When Sn2(PO4)Cl in Ama2 is calculated with r2SCAN+rVV10, the average voltage vs. Li down to 1.5 V is 2.52 V, the Li storage capacity down to 1.5 V is 291 mAh/g, the volume change on Li uptake down to 1.5 V is 29 % and the theoretical Sn redox share of the capacity, assuming full reduction is 100 %.